First-principles data

When Ce3Ni2B2N3 (#139) ((001) biaxial strain, ε = -1%) is calculated with DFT (r2SCAN), the density of states within about 0.2 eV of the Fermi level is 0.920 states/eV per atom, the energy relative to the unstrained cell is 2.681 meV/atom and the mean in-plane stress, positive in tension is -3.740 GPa.

When CaScCu2Ge2 (#164) is calculated with DFT-PBEsol, the density of states within about 0.2 eV of the Fermi level is 0.397 states/eV per atom.

We ran MS-B86bl on the (1 0 0) surface plane of CaRhNiSi2 (#119) (4.0 Å thick film) and found that its density of states within about 0.2 eV of the Fermi level is 0.523 states/eV per atom.

When NiCu2Zn (#225) is calculated with LAK, the density of states within about 0.2 eV of the Fermi level is 0.436 states/eV per atom and the mean Fermi velocity is 7.427 10⁵ m/s.

We ran WC on Pt7Cu (#225) (at a pressure of 2.5 GPa) and found that its density of states within about 0.2 eV of the Fermi level is 1.196 states/eV per atom.

We ran DFT-PBEsol on Ti4RhPd (P4/mmm) (-1% biaxial strain in the (001) plane) and found that its density of states within about 0.2 eV of the Fermi level is 0.669 states/eV per atom, its energy relative to the unstrained cell is 1.751 meV/atom and its mean in-plane stress, positive in tension is -1.841 GPa.

When In3GaBSb5 (R3m) (-2% uniaxial strain along [0001]) is calculated with DFT (r2SCAN), the density of states within about 0.2 eV of the Fermi level is 0.074 states/eV per atom, the energy relative to the unstrained cell is 3.753 meV/atom and the uniaxial stress, positive in tension is -1.920 GPa.

When La2PtS (#166) (at the lattice parameters of La2PtSe) is calculated with DFT (LDA), the density of states within about 0.2 eV of the Fermi level is 0.690 states/eV per atom and the mean Fermi velocity is 2.679 10⁵ m/s.